Q: What does r2SCAN+rVV10 give for non-crystalline Se-Te-Ge (32 at.% Te and 18 at.% Ge, balance Se) (remark: a learned potential made the glass; this method failed its lab check; its conductivities tend to be low)?
A: The Allen-Feldman thermal conductivity (100 K) is 0.116 W/(m K), the Allen-Feldman thermal conductivity (150 K) is 0.121 W/(m K), the Allen-Feldman thermal conductivity (200 K) is 0.123 W/(m K), the Allen-Feldman thermal conductivity (250 K) is 0.124 W/(m K), the Allen-Feldman thermal conductivity (400 K) is 0.125 W/(m K) and the Allen-Feldman thermal conductivity (500 K) is 0.126 W/(m K).

Task: estimate the r²SCAN result for K3Na2TcO6 in C2/m.
Answer: electron mass (at 8° from the normal to the bc plane) 1.5 m_e, electron mass (along b) 1.7 m_e and electron mass (at 8° from c) 2.6 m_e

Q: What does r²SCAN give for Sc8Ga4C3N in R-3m (non-spin-polarized)?
A: The energy of formation is -0.8 eV per atom.

Task: estimate the HSE06 result for a S dopant on a P site in SrPTe3 in P2_1/c.
Answer: transition level above valence band (+1/-1) 1.23 eV, transition level below conduction band (+1/-1) 0.62 eV, transition level above valence band (-1/-2) 1.70 eV, transition level below conduction band (-1/-2) 0.15 eV, transition level above valence band (-2/-3) 1.71 eV and transition level below conduction band (-2/-3) 0.14 eV